Computed values

the bands' velocities (r2SCAN, with PBEsol's spin-orbit correction) gives BiIn₃Te₂ in I4/mmm a ħω_p (r2SCAN, incl. any SOC correction) of 5.28 eV.
the bands' velocities (r2SCAN, with PBEsol's spin-orbit correction) predicts that Sc₄SbTe₃ in P-3m1 (spin-orbit: if heavy) has a ħω_p (r2SCAN, incl. any SOC correction) of 2.77 eV.